Calculated properties

crystal  space group  functional  isochoric heat capacity (50 K) [J/(mol K)]  isochoric heat capacity (100 K) [J/(mol K)]  isochoric heat capacity (200 K) [J/(mol K)]  isochoric heat capacity (298 K) [J/(mol K)]  isochoric heat capacity (600 K) [J/(mol K)]  isochoric heat capacity (1000 K) [J/(mol K)]
cubic Bi3Ga5O12  Ia-3d, #230  r2SCAN  76  178  324  396  468  488
cubic PtSbS  P213, #198  r2SCAN  24.3  49.2  66.3  70.8  73.8  74.4
orthorhombic TiNiSi  -  r2SCAN  6.6  27.9  54.3  64.2  72.0  73.8
cubic Y2Pd2O7  Fd-3m, #227  r2SCAN  22  74  157  206  253  266